compound & space group & functional & remark & result \\
\hline
tetragonal AgInSe$_{2}$ & - & DFT (PBE) & - & volume of the conventional unit cell (16 atoms) 463.2 Å³ \\
tetragonal Mn-Co-Al compound MnCoAl$_{2}$ & P4/mmm & hybrid DFT (HSE06) & doubtful & volume of the unit cell (4 atoms) 54.12 Å³ \\